* K₂AgIrCl₆ (space group P3̄m1, trigonal), -0.5% uniaxial strain along [1-100]: DFT-LDA calculated E_gap 1.53 eV
* SrLaMnRuO6 (space group Pc): r²SCAN+U calculated E_gap 0.34 eV
* RbCuGa₂Cl₈ (space group P3̄, trigonal): r²SCAN+rVV10 calculated E_gap 2.10 eV
* InAl₅N₆ (space group P3m1, trigonal), -1% biaxial strain in the (0001) plane: DFT-LDA calculated E_gap 1.36 eV
* Sr₅Pa₃O₁₂ (space group P6̄2m, hexagonal): HSE06 hybrid DFT calculated E_gap 0.00 eV
* ScAlN2 (space group R-3m), -1.6% uniaxial strain along [11-20]: optB88-vdW calculated E_gap 0.82 eV
* MoGeO₂ (space group R3̄m, rhombohedral), -3% uniaxial strain along [11-20]: HSE06 hybrid DFT calculated E_gap 0.00 eV
* yttrium arsenide (space group F4̄3m, cubic): HSE06 hybrid DFT calculated E_gap 2.28 eV
* Mg₇PdIn₂ (space group C2/c, monoclinic): r2SCAN meta-GGA calculated E_gap 0.00 eV
* CdAl3SiP5 (space group P21): DD-RSH-CAM with spin-orbit coupling calculated E_gap 2.66 eV
* C₁₃H₁₁Br₂N₂Sb (space group Cm, monoclinic), +1.6% biaxial strain in the (001) plane, other dimensions held: GW (G0W0 from r²SCAN) calculated E_gap 4.29 eV
* Li₄RaSb₂ (space group R3̄m, rhombohedral): PBEsol+SOC calculated E_gap 0.26 eV